DFT results

According to r2SCAN+SOC, SrBe(OH)4 in I41/acd has an E_g (r2SCAN+SOC) of 5.00 eV. According to r2SCAN+SOC, C15H16O2S2 in P-1, no. 2 has an E_g (r2SCAN+SOC) of 3.43 eV.